Boltzmann equation in r²SCAN+U, with Er's mass set to 141 run on ErCrTeO6 (space group P-31c), temperature: 300, mass of: Er, mass: 141.0 finished: mean relative phonon linewidth at 300 K (BTE, r2SCAN+U, one element's mass changed) = 0.77 %, coherence fraction κC/κL at 300 K (r2SCAN+U, BTE, one element's mass changed) = 2.41 %, τ_4ph⁻¹/τ_tot⁻¹ of heat-carrying modes (300 K, BTE, r²SCAN+U, modified mass for one element) = 3.7 %, κ-weighted median phonon MFP at 300 K with mass substitution on one element (Boltzmann transport, r2SCAN with Hubbard U) = 63.2 nm